Calculations on tetragonal PbTi₂HfO₆ (P4/mmm) with PBE yield a total spin moment of 0.00 μB/formula unit.

Calculations on monoclinic Hg₆B₈O₁₅ (P2/c) with r2SCAN+rVV10 yield a total magnetic moment of 0.00 μB per formula unit.

With r2SCAN+rVV10, we obtain for rhombohedral Hf₂SnO₅ (R3m) a total magnetic moment of 0.00 μB per formula unit.

With r2SCAN0, we obtain for monoclinic Ba₅Si₈O₂₁ (C2/c) a total magnetic moment of 0.00 μB/formula unit.

With HSEsol, we obtain for o-LuFeO₃ (remark: in its own antiferromagnetic order) a total magnetic moment of 0.00 μB per formula unit.

With r2SCAN+U+rVV10, we obtain for monoclinic ZnMnGe₂O₆ (C2/c) a magnetic moment per formula unit of 0.00 μB.

With r2SCAN, we obtain for rock-salt LaS a net moment per formula unit of 0.00 μB.

Calculations on LaAc3O4Te2 (C2/m) with HSE06 yield a total magnetic moment of 0.00 μB/formula unit.

Calculations on orthorhombic Ba₃Nb₁₆O₂₃ (Cmmm) with r2SCAN yield a magnetic moment of 0.00 μB per formula unit.

With r2SCAN+U, we obtain for rhombohedral CuBeCoO₃ (R3m) a net magnetic moment of 0.00 μB per formula unit.

With PBEsol, we obtain for Hf5GaSn3 (P63/mcm) a net moment of 0.00 μB/formula unit.

With rev-vdW-DF2, we obtain for triclinic SbAsF₈ (P1) a net magnetic moment of 0.00 μB/formula unit.

With PBE+U, we obtain for Gd3Ru8C6 (Fmmm) (remark: another spin order may be lower) a magnetic moment of 21.30 μB per formula unit.

With r2SCAN+rVV10, we obtain for hexagonal Hf₂BBi (P6₃/mmc) a magnetic moment of 0.00 μB/formula unit.

Calculations on tetragonal Li₄IrO₄ (I4/m) with r2SCAN (remark: not the ground state) yield a net magnetisation per formula unit of 3.00 μB.

Calculations on monoclinic Ba₅Bi₂O₂ (Cc) with r2SCAN+rVV10 yield a net moment per formula unit of 0.00 μB.

With HSE06, we obtain for tetragonal CsKLi₄Se₂S (P4/nmm) a total spin moment per formula unit of 0.00 μB.

Calculations on Ca4NF5 (P2/m) with r2SCAN+rVV10 yield a magnetic moment per formula unit of 0.00 μB.

Calculations on monoclinic PrCuTe₂ (P2₁/c) with PBE (remark: 4f moments left out) yield a magnetic moment of 0.00 μB per formula unit.

With PBE0, we obtain for orthorhombic Rb₂Po₂O₅ (Pba2) a magnetic moment of 0.00 μB per formula unit.

Calculations on NpRh3Zn2 (P-3m1) with r2SCAN yield a total magnetic moment of 3.19 μB per formula unit.

With r2SCAN, we obtain for tetragonal CaNi₂Si₂ (I4/mmm) a net moment of 0.00 μB/formula unit.

Calculations on cubic EuO (Fm3̄m) with RPBE yield a magnetic moment per formula unit of 7.0 μB.

Calculations on trigonal ScIn₃Se₆ (P3m1) with r2SCAN+rVV10 yield a magnetic moment of 0.00 μB/formula unit.

With r2SCAN+rVV10, we obtain for hexagonal TlTmTe₂ (P6₃/mmc) (remark: 4f moments left out) a net magnetic moment of 0.00 μB per formula unit.

With r2SCAN+U+rVV10, we obtain for triclinic Fe₃(HPO₄)(H₂PO₄)(OH)₆·6H₂O (P1) a total magnetic moment of 0.00 μB/formula unit.

Calculations on hexagonal ZrCo₅ (P6/mmm) with LDA (VWN) yield a magnetic moment per formula unit of 5.32 μB.

Calculations on CrB-type SrGe with r2SCAN yield a total spin moment of 0.00 μB/formula unit.

With r2SCAN, we obtain for cubic BaSrCaMoO₆ (F4̄3m) a magnetic moment of 0.00 μB per formula unit.

With HSEsol, we obtain for cubic CsBiCl₆ (F4̄3m) a total magnetic moment of 0.00 μB per formula unit.

Calculations on K4CaBi2 (R-3m) with r2SCAN+rVV10 yield a total spin moment of 0.00 μB per formula unit.

Calculations on rhombohedral ScTi₃Mo₂C₆ (R3̄m) with r2SCAN yield a magnetic moment per formula unit of 0.00 μB.